crystal; space group; method; permittivity at 633 nm (ε1); permittivity at 633 nm (ε2)
Ba2PdPt3In4; P-4m2; r2SCAN meta-GGA; -9.2; 14
Y2Ni3CuAl4; P-4m2, #115; r2SCAN meta-GGA; -8.9; 13
Ca3Ga8; Immm, #71; r2SCAN meta-GGA; 4.6; 28
Ge; I4/mmm, #139; r2SCAN meta-GGA; 21; 4.8
PdCu2Zn2; Immm, #71; r2SCAN meta-GGA; -11; 8.3
DyRh2Si2; I4/mmm; r2SCAN meta-GGA; -2.5; 17
CaZnSb2; I4/mmm, #139; r2SCAN+rVV10; 9.9; 5.1
La3Rh4In2; C2/m, #12; r2SCAN meta-GGA; 1.2; 18
CaAgAu2Ga; I-4m2, #119; r2SCAN meta-GGA; -17; 12
TiPtCuAu; I-4m2, #119; r2SCAN meta-GGA; 11; 28
Ti5NiIr4; P4/mmm, #123; r2SCAN meta-GGA; 13; 22
Fe3Ru; P4/mmm; r2SCAN meta-GGA; 0.10; 26
Sb2AsSe; Cm, #8; r2SCAN+rVV10; -6.7; 30
TaPd4In; C2/m; r2SCAN meta-GGA; 1.9; 22
Y6Sb3AsSe2; C2/m, #12; r2SCAN+rVV10; 8.3; 6.5
HoCoGa5; P4/mmm, #123; r2SCAN meta-GGA; 8.1; 23